DFT results

Calculations on trigonal Ba2LaFe3O9 [P-3m1] with r2SCAN+U yield a gap slope with pressure of 4.0 meV/GPa, a calculated gap slope with log volume of -0.66 eV, a calculated least direct gap slope with log volume of -0.40 eV, a log moment slope with log volume of 0.21 and a hydrostatic bulk modulus of 163 GPa. With r2SCAN, we obtain for monoclinic AgCuF4 [C2/c] a gap slope with pressure of -35.6 meV/GPa, a calculated gap slope with log volume of 2.09 eV, a calculated least direct gap slope with log volume of 0.60 eV and a hydrostatic bulk modulus of 58.8 GPa.